Q: What does r2SCAN+rVV10 give for Al2Se2S in Imm2?
A: The single-crystal elastic constant C11 is 101 GPa, the single-crystal elastic constant C12 is 4.9 GPa, the single-crystal elastic constant C13 is 21.6 GPa, the single-crystal elastic constant C22 is 90.0 GPa, the single-crystal elastic constant C23 is 23.1 GPa and the single-crystal elastic constant C33 is 47.3 GPa.

Task: estimate the r2SCAN+rVV10 result for Ir3GeTe in P4/nmm, no. 129.
Answer: magnetic moment 0.0 Bohr magnetons per atom

Task: estimate the r2SCAN+rVV10 result for BaGa2SnSe6 in C2/c, no. 15.
Answer: per-atom electron population of the occupied Ba(5p) states 6.0, VBM-referenced center of mass of the occupied Ba 5p partial DOS -12.24 eV, per-atom electron population of the occupied Ga(4s) states 1.0, VBM-referenced center of mass of the occupied Ga 4s partial DOS -7.14 eV, per-atom electron population of the occupied Ga(4p) states 1.7 and per-atom electron population of the occupied Sn(5s) states 1.3

Q: What does HSE06 hybrid DFT give for Ga on Ti's site next to Mg on Ti's site in rutile TiO2 in P42/mnm (remark: sensitive to the host's soft mode; Ga_Ti–Mg_Ti(0) may not be converged)?
A: The net spin magnetic moment ms at defect charge 0 is 1 Bohr magnetons.

Task: estimate the r2SCAN+rVV10 and r2SCAN result for Ag3AsSe4 in Pmn21, no. 31.
Answer: wavenumber ν̃ of the most intense IR line 260 cm^-1, IR intensity of the most intense mode 218 km/mol, total infrared absorption intensity 699 km/mol and highest polar LO phonon frequency 282 cm^-1

Q: What does r2SCAN meta-GGA give for PtIn4 in P4/mmm?
A: The G is 17.8 GPa, the E is 49.0 GPa, the Poisson ratio (ν) is 0.38, the crystallographic density Dx is 8.76 g/cm³, the bulk modulus (K) is 65.9 GPa and the universal elastic anisotropy index is 2.5.

Q: What does r2SCAN with HSE06's shift give for amorphous Al53Y47 oxide (remark: a learned potential made the glass)?
A: The computed E_Tauc is 5.66 eV and the n at 633 nm is 1.834.

Task: estimate the r2SCAN+rVV10 with HSE06 band edges result for a vanadium atom occupying a Sn lattice site in BaSnS3 in Pnma, no. 62.
Answer: number of singly occupied orbitals in the +1 charge state 0.00, number of singly occupied orbitals in the 0 charge state 1 and number of singly occupied orbitals in the -1 charge state 2

Task: estimate the DFT (PBEsol) result for PbNb6O16 in Amm2.
Answer: computed Eg^dir 2.309 eV

Task: estimate the HSE06 hybrid DFT result for a Se interstitial in Cd3BeSe4 in P-43m, no. 215.
Answer: charge-state transition level (+/0) referenced to the VBM 0.44 eV, charge-state transition level (+/0) under the CBM 1.68 eV, charge-state transition level (0/2−) referenced to the VBM 1.89 eV and charge-state transition level (0/2−) under the CBM 0.23 eV

Task: estimate the r2SCAN+U result for WMoO4 in Cmmm, no. 65 (temperature: 300).
Answer: four-phonon scattering fraction for heat-carrying modes at 300 K from the Boltzmann transport equation with r2SCAN+U 3.2 %, phonon mean free path at 50% cumulative lattice thermal conductivity at 300 K (BTE, r2SCAN+U) 71.3 nm and increase in κL for isotopically pure versus natural material at 300 K in r2SCAN+U 3.2 %

Task: estimate the RPA@r2SCAN result for VReS3Se in P3m1, no. 156.
Answer: formation energy from the elements -0.7 eV per atom